Calculated properties

orthorhombic Sr3Zn6Sn3PbGe2 (space group #42) (lattice fixed to that of Sr3Zn6Ga3PbGe2) was studied in r2SCAN meta-GGA, where its mean nearest-neighbor separation equals 2.686 Å and its ⟨d_NN⟩ (Sn site, 5-fold coordination) equals 2.651 Å.
Within r2SCAN meta-GGA, hexagonal Mg3CuAl3Si2 (space group #189) is found to have a zz component of the Mg electric-field-gradient tensor in its principal axis system of -0.32 ×10²¹ V/m², an EFG asymmetry (Mg) of 0.81, a magnitude of C_Q(Mg) of 1.54 MHz, a position of the highest-frequency peak in the magnesium NQR spectrum of 0.419 MHz, a zz component of the Cu electric-field-gradient tensor in its principal axis system of 1.02 ×10²¹ V/m² and an EFG asymmetry (Cu) of 0.00.
Within r2SCAN meta-GGA, Ni3Ru2Ir4 (space group C2/m) is found to have a real part of the dielectric function at 633 nm of -28 and an imaginary part of the dielectric constant at a wavelength of 633 nm of 48.
Within r2SCAN meta-GGA, orthorhombic In3AlP2Sb2 (space group #25) is found to have a minimum optical phonon frequency ω_min at the Γ point (imaginary modes negative) of 37.14 1/cm.